Computed values

C7H5BrSe2 (P21) was studied in rVV10, where its conventional cell volume equals 421.4 Å³ and its number of atoms in the cell equals 30.

In2AlP3 (P3m1) was studied in GFN1-xTB (tight binding), where its unit cell volume (Z = 1) equals 147.7 Å³.

Within PET-OMat-S+D3(BJ) (machine-learned potential), Al3BN4 (Pm) is found to have a volume of the conventional unit cell (8 atoms) of 73.94 Å³.

KMg2BiTe (Pnma) was studied in HSE06+D3, where its unit cell volume equals 614.2 Å³ and its number of atoms in the cell equals 20.

Within r²SCANh, Ba2B10O17 (P-1) is found to have a unit cell volume (Z = 2) of 622.3 Å³.

Within r²SCAN+rVV10, C14H12N4O3 (P-1) is found to have a volume of the unit cell (66 atoms) of 599.9 Å³ and a volume per atom of 9.090 Å³.

Within MACE-MPA-0 (machine-learned potential), Rb2Zn2OS2 (C2/m) is found to have a unit cell volume (14 atoms) of 322.0 Å³ and a volume per atom of 23.00 Å³.

Within HSE06+D3, uzonite (As4S5) is found to have a unit-cell volume (Z = 2) of 426.2 Å³.

Within r²SCAN+U, zircon-type TiSiO4 is found to have a cell volume (24 atoms) of 232.8 Å³.

Within r²SCAN, Au2CdSiSe2Te2 (Fmm2) is found to have a cell volume V of 899.9 Å³ and a number of atoms in the cell of 32.

Within PET-OMat-S (machine-learned potential), 8H-SiC (P63mc) is found to have a cell volume V of 167.7 Å³ and a number of formula units Z of 8.

Within r²SCAN, GdScGe (I4/mmm) is found to have a unit cell volume (12 atoms) of 283.2 Å³.